Calculated properties

formula  space group  system  measured  theory  remark  result
M'-LuTaO4  P2/c  -  LuTaO4 (phase not stated): density 9.75 g/cm³  DFT (r2SCAN)  -  shear modulus G 70.1 GPa; elastic modulus 179 GPa; Poisson's ratio (μ) 0.28; density ρ 9.77 g/cm³; bulk modulus under hydrostatic loading 115 GPa; universal anisotropy 1.3
zinc-blende InAs  F-43m  As on In's site, in the growth that favours it most  -  r2SCAN+rVV10 with HSE06 band edges  further charges may be stable  formation energy with the Fermi level at midgap 1.05 eV